First-principles data

Compound, Space group, Method, Result
MgAu2SiS4, Pmn21, GGA-PBE, conventional cell volume 374.3 Å³; number of atoms in the cell 16
anatase TiO2, -, r²SCAN+U, unit cell volume (12 atoms) 137.6 Å³
orthorhombic ErFeO3, -, revPBE, cell volume V (Z = 4) 229.8 Å³
CsRbAu2, C2/c, r²SCAN, cell volume V (32 atoms) 1214 Å³
tetragonal Ba2Sr2SO3, #139, MACE-MPA-0+D3(BJ) (machine-learned potential), unit-cell volume (Z = 2) 360.5 Å³
rhombohedral S, #148, r²SCAN+D3, "unit cell volume (hexagonal axes, 18 atoms) 418.7 Å³"
orthorhombic V3Te2Se, #57, r²SCAN+rVV10, unit cell volume (24 atoms) 506.4 Å³
rhombohedral InGa7P8, #160, PET-OMat-S+D3(BJ) (machine-learned potential), volume of the unit cell (hexagonal axes) 999.4 Å³; number of formula units Z 3
tetragonal Ta3TiVC5, #107, GGA-PBEsol, unit cell volume 207.8 Å³; number of formula units Z 2; volume per atom 10.39 Å³
orthorhombic CaAl2HfO6, #44, GGA-PBEsol, cell volume V 197.6 Å³; number of formula units Z 2
orthorhombic LuW4B4, #71, r²SCAN, cell volume V (18 atoms) 209.2 Å³
tetragonal PdAuAl4, #123, r²SCAN, cell volume V 105.8 Å³; number of atoms in the cell 6
GeSi5, P3m1, GFN1-xTB (tight binding), unit-cell volume (Z = 1) 134.0 Å³
Ir3Ni3Cu, Cm, r²SCAN, unit cell volume (Z = 2) 173.5 Å³; volume per atom 12.39 Å³
monoclinic CuMoTe2S6, #3, r²SCAN+rVV10, conventional cell volume (Z = 1) 269.9 Å³
hexagonal BaZrSe3, -, SevenNet-0 (machine-learned potential), unit cell volume 292.2 Å³; number of formula units Z 2